Simulation summary

Compound	Symmetry	System	Method	Remark	Defect formation energy at mid-gap [eV]
FePS	P21/c	Cl_S defect, in the growth that favours it most	r2SCAN with HSE06 band edges	-	1.82
CaBa2Te3	P-3m1	Ba_Ca defect, in the growth that favours it most	r2SCAN+rVV10 with HSE06 band edges	-	0.21
InMg2SbN4	Pmn21	In_Sb defect, in equilibrium with the phases into which the crystal would decompose	r2SCAN with HSE06 band edges	-	3.27
SnCdP2 chalcopyrite	-	P_Sn defect, in the growth that favours it most	r2SCAN+rVV10 with HSE06 band edges	further charges may be stable	0.91
BaCl2·H2O	Pnma	interstitial O, in the growth that favours it most	r2SCAN with HSE06 band edges	-	1.08
ordered GeSe0.875S0.125	P-1	Se_S defect, in the growth that favours it most	r2SCAN+rVV10 with HSE06 band edges	-	-0.02
C28H20Br2HgN8O2	P-1	Cl_O defect, in equilibrium with the phases into which the crystal would decompose	r2SCAN+rVV10 with HSE06 band edges	further charges may be stable	2.33
CaC2O4	Pmna	F on O's site, site 4h at 0 0.47 0.18, in the growth that favours it most	r2SCAN with HSE06 band edges	-	2.11
Al6Ge5	R-3c	N_Ge defect, site 12c at 0 0 0.14, in the growth that favours it most	r2SCAN with HSE06 band edges	further charges may be stable	3.39
GaLiSi2O6 clinopyroxene	C2/c	P_Si defect, in the growth that favours it most	r2SCAN with HSE06 band edges	The perfect crystal gains by a distortion that a defect or a carrier set off in another calculation, so it is probably unstable at 0 K, and these numbers are for the undistorted form	0.14
VSr2N3	C2/c	C_N defect, site 4e at 0 0.55 0.25, in the growth that favours it most	r2SCAN with HSE06 band edges	further charges may be stable	1.21
GaAl7N8	Cm	interstitial H, in the growth that favours it most	r2SCAN with HSE06 band edges	-	2.44